DFT results

PET-MAD-S 1.6+D3(BJ) (machine-learned potential) gives YPdAs (F-43m) a conventional cell volume of 252.6 Å³ and a number of formula units Z of 4.

MACE-MPA-0 (machine-learned potential) predicts that Sn₂AuNi₃ (P6₃/mmc) has a cell volume V of 203.6 Å³ and a number of formula units Z of 2.